r²SCAN shifted to the HSE06 gap gives NaLi2Np3Se6 [C2/m] a long-wavelength limit of the optical refractive index n∞ of 2.62, an electronic dielectric constant of 6.85, a refractive index at 589 nm of 3.06, a static electronic birefringence of 0.359, a birefringence at 589 nm of 0.849 and a lowest photon energy with direct absorption coefficient α_dir ≥ 1 μm⁻¹ of 1.48 eV. r²SCAN shifted to the HSE06 gap predicts that NaBa2AgH6 [Fm-3m] has a long-wavelength limit of the optical refractive index n∞ of 2.32, an electronic dielectric constant of 5.39, a refractive index at 589 nm of 2.67, a lowest photon energy with direct absorption coefficient α_dir ≥ 1 μm⁻¹ of 1.95 eV, a calculated offset of the absorption onset above the band gap of 0.10 eV and a lowest photon energy with direct absorption coefficient α_dir ≥ 10 μm⁻¹ of 2.86 eV. r²SCAN+U+rVV10 shifted to the HSE06 gap predicts that Ti3BrCl7 [P1] has a long-wavelength limit of the optical refractive index n∞ of 2.16, an electronic dielectric constant of 4.68, a refractive index at 589 nm of 1.68, a static electronic birefringence of 0.518, a birefringence at 589 nm of 0.904 and a lowest photon energy with direct absorption coefficient α_dir ≥ 1 μm⁻¹ of 1.55 eV. r²SCAN+rVV10 shifted to the HSE06 gap predicts that Al7Te10 [R32] has a long-wavelength limit of the optical refractive index n∞ of 2.68, an electronic dielectric constant of 7.18, a refractive index at 589 nm of 2.95, a static electronic birefringence of 0.009, a birefringence at 589 nm of 0.035 and a lowest photon energy with direct absorption coefficient α_dir ≥ 1 μm⁻¹ of 2.28 eV. r²SCAN shifted to the HSE06 gap gives Cs3Sm(PO4)2 [P-3m1] a long-wavelength limit of the optical refractive index n∞ of 1.67, an electronic dielectric constant of 2.80, a refractive index at 589 nm of 1.69, a static electronic birefringence of 0.023, a birefringence at 589 nm of 0.024 and a νd of 61. r²SCAN shifted to the HSE06 gap with spin–orbit coupling predicts that Sr5Te4Se [I4/mmm] has a long-wavelength limit of the optical refractive index n∞ of 2.30, an electronic dielectric constant of 5.30, a refractive index at 589 nm of 2.47, a static electronic birefringence of 0.003, a birefringence at 589 nm of 0.007 and a lowest photon energy with direct absorption coefficient α_dir ≥ 1 μm⁻¹ of 2.92 eV. r²SCAN shifted to the HSE06 gap with spin–orbit coupling predicts that KBiTe2 [R-3m] has a long-wavelength limit of the optical refractive index n∞ of 3.64, an electronic dielectric constant of 13.3, a refractive index at 589 nm of 3.94, a static electronic birefringence of 0.691, a birefringence at 589 nm of 0.126 and a lowest photon energy with direct absorption coefficient α_dir ≥ 1 μm⁻¹ of 1.03 eV. r²SCAN+rVV10 shifted to the HSE06 gap gives SnNTe [P21/c] a long-wavelength limit of the optical refractive index n∞ of 4.55, an electronic dielectric constant of 20.7, a static electronic birefringence of 2.585, a birefringence at 589 nm of 1.083, a lowest photon energy with direct absorption coefficient α_dir ≥ 1 μm⁻¹ of 0.93 eV and a calculated offset of the absorption onset above the band gap of 0.01 eV. r²SCAN+rVV10 shifted to the HSE06 gap predicts that C17H17FO2 [P-1] has a long-wavelength limit of the optical refractive index n∞ of 1.73, an electronic dielectric constant of 3.01, a refractive index at 589 nm of 1.77, a static electronic birefringence of 0.259, a birefringence at 589 nm of 0.302 and a νd of 23. r²SCAN+rVV10 shifted to the HSE06 gap predicts that RbNaTcCl6 [P-31c] has a long-wavelength limit of the optical refractive index n∞ of 1.75, an electronic dielectric constant of 3.08, a refractive index at 589 nm of 1.81, a static electronic birefringence of 0.005, a birefringence at 589 nm of 0.008 and a νd of 18. r²SCAN+rVV10 shifted to the HSE06 gap predicts that Na2TeBr6 [R-3] has a long-wavelength limit of the optical refractive index n∞ of 2.22, an electronic dielectric constant of 4.91, a refractive index at 589 nm of 2.41, a static electronic birefringence of 0.006, a birefringence at 589 nm of 0.014 and a νd of 7.0. r²SCAN shifted to the HSE06 gap gives La2Ce2O7 [Fd-3m] a long-wavelength limit of the optical refractive index n∞ of 2.09, an electronic dielectric constant of 4.37, a refractive index at 589 nm of 2.15, a νd of 25, a lowest photon energy with direct absorption coefficient α_dir ≥ 1 μm⁻¹ of 4.19 eV and a calculated offset of the absorption onset above the band gap of 0.18 eV. r²SCAN+rVV10 shifted to the HSE06 gap gives NbS3 [P21/c] a long-wavelength limit of the optical refractive index n∞ of 3.11, an electronic dielectric constant of 9.67, a refractive index at 589 nm of 3.44, a static electronic birefringence of 0.487, a birefringence at 589 nm of 1.092 and a lowest photon energy with direct absorption coefficient α_dir ≥ 1 μm⁻¹ of 1.40 eV. r²SCAN shifted to the HSE06 gap gives Na3Np3GeS8 [R-3m] a long-wavelength limit of the optical refractive index n∞ of 2.85, an electronic dielectric constant of 8.10, a refractive index at 589 nm of 2.37, a static electronic birefringence of 0.931, a birefringence at 589 nm of 0.487 and a lowest photon energy with direct absorption coefficient α_dir ≥ 1 μm⁻¹ of 0.95 eV. r²SCAN shifted to the HSE06 gap predicts that Y(SeO3)Cl [Pnma] has a long-wavelength limit of the optical refractive index n∞ of 1.78, an electronic dielectric constant of 3.18, a refractive index at 589 nm of 1.81, a static electronic birefringence of 0.093, a birefringence at 589 nm of 0.101 and a νd of 41. r²SCAN shifted to the HSE06 gap gives Ce3PuO8 [Cmmm] a long-wavelength limit of the optical refractive index n∞ of 2.37, an electronic dielectric constant of 5.61, a refractive index at 589 nm of 2.50, a static electronic birefringence of 0.043, a birefringence at 589 nm of 0.070 and a lowest photon energy with direct absorption coefficient α_dir ≥ 1 μm⁻¹ of 2.88 eV.